Simulation summary

Pt in place of Ni at the interface of NiGe(101) on Ge(111), 0.9×10¹⁴ per cm² | r²SCAN (remark: an idealized interface; this method failed its lab check) | E_seg (relative to bulk NiGe) -0.27 eV | Schottky barrier height change for electrons relative to the clean interface -0.01 eV
BaCu2HfS4 [I222, #23] | r²SCAN | lowest zone-center optical phonon frequency (negative if imaginary) 28.85 cm^-1 | average ε_∞ 5.890 | zero-frequency electronic refractive index (directional average) 2.427
AsLaTeY [R3m, #160] | r²SCAN+rVV10 | shear modulus G 40.9 GPa | Young's modulus 103 GPa | Poisson's coefficient ν 0.26 | ρ 6.16 g/cc | B 69.9 GPa | universal elastic anisotropy (A_U) 1.4
InMg6Pd [P4/mmm, #123] | r²SCAN | hyperbolic bandwidth 0.00 eV | average interband ε₂ between 800 and 2500 nm 52
Cu2F6Pb [C2/m, #12] | r²SCAN | total magnetic moment per atom 0.00 μB/atom
CrO3Sc (001) [Pnma, #62], film 5.0 angstroms in thickness | HSE (remark: not the ground state) | surface IP 6.35 eV
Br6RbSbZn [P312, #149] | r²SCAN+rVV10 | m*_DOS (electrons) 2.1 mₑ | electron effective density of states (Nc) at 300 K 7.5e+19 per cm³ | splitting between the lowest and second-lowest conduction bands 0.23 eV | hole effective mass 13 mₑ | DOS effective mass m*_DOS (holes) 20 mₑ | effective valence band density of states (300 K) 2.2e+21 per cm³
Ag2CdSeSiTe3 [P1, #1] | HSE | theoretical lowest direct bandgap 1.49 eV
Ca3Ga3O14SbSi2 [P321, #150] | r²SCAN | powder SHG coefficient 0.74 pm/V | largest nonlinear optical coefficient d with fundamental and second harmonic polarised in the same direction 1.08 pm/V | Miller's delta 0.076 pm/V
CdF6MnSr [P4_2nm, #102] | HSE | theoretical band gap 3.96 eV
FeLiMgNiO4 [I-4m2, #119] | r²SCAN+U | ρ 4.83 g/cc | formation energy ΔE_cp relative to the most competing phases 7 meV atom⁻¹
Pd2Pt5Rh [Fmmm, #69] | r²SCAN | ρλ along the worst axis 7.42 ×10⁻¹⁶ Ω m² | current spin polarization 12 %